Calculated properties

LDA predicts that trigonal Bi₃Sb₂S (P3̄m1) has a cell volume (6 atoms) of 171.3 Å³. r²SCAN predicts that orthorhombic intermetallic W₅Pt₃ (Cmmm) has a cell volume V (16 atoms) of 246.9 Å³. PET-OMAD-S (machine-learned potential) predicts that rhombohedral Ag₃TeSe₃Br (R3m) has a unit cell volume (hexagonal axes) of 658.7 Å³, a number of atoms in the cell of 24 and a volume per atom of 27.44 Å³. r2SCAN+D4+SOC gives monoclinic intermetallic LaGaZn (C2/m) a cell volume (12 atoms) of 266.4 Å³ and a volume per atom of 22.20 Å³.